DFT results

BCu2InSe4 [I-4, No. 82] by HSE06+D3 => conventional cell volume 318.6 Å³, number of formula units Z 2
Mo2N [P42/mnm] by r2SCAN+SOC => conventional cell volume (Z = 2) 74.16 Å³
Br4I2LaRb3 [R-3m, No. 166] by HSEsol => conventional cell volume (hexagonal axes, Z = 3) 1247 Å³
PbSe [Cmcm] by vdW-DF-cx => conventional cell volume (8 atoms) 222.9 Å³
Ir2RhTa3Zr6 [Cmmm, No. 65] by PET-MAD-S 1.6 (machine-learned potential) => conventional cell volume 456.4 Å³, number of formula units Z 2, volume per atom 19.02 Å³
Br6Cs2GePb [Fm-3m, No. 225] by DFT (PBEsol) => conventional cell volume (40 atoms) 1456 Å³
CrFePt2 [Pmm2, No. 25] by PET-OMat-S (machine-learned potential) (remark: not the ground state) => conventional cell volume 53.01 Å³, number of formula units Z 1, volume per atom 13.25 Å³
Cd13Fe [C2/m, No. 12] by DFT (PBEsol) => conventional cell volume (Z = 2) 558.3 Å³, volume per atom 19.94 Å³
C3Si7 [Imm2, No. 44] by DFT (PBEsol) => conventional cell volume 284.1 Å³, number of atoms in the cell 20, volume per atom 14.20 Å³
Y2MoO6 [P2/c] by r2SCAN+U => conventional cell volume (36 atoms) 446.0 Å³, volume per atom 12.39 Å³
MgRu2Si2 [I4/mmm] by DFT (r2SCAN) => conventional cell volume 156.6 Å³, number of atoms in the cell 10, volume per atom 15.66 Å³
PbHg2ZnTeS3 [Pmm2] by PBE0 => conventional cell volume (8 atoms) 229.7 Å³